Calculated properties

Crystal; Symmetry; Case; Method; Average surface stress (f_xx + f_yy)/2 (positive in tension) [N/m]
Mo3Ir; Pm-3n; (110) surface, ending in half a plane of Mo over Mo and Ir; r2SCAN; 1.2
Sr8Rh5(100) slab; Pm-3m, cubic; outermost layer a half-occupied layer of Rh, subsurface 4 Sr; r2SCAN; -1.2
BaBi6O4(PO4)4(001) slab; P-1, triclinic; outermost layer Bi, subsurface O; r2SCAN; 0.0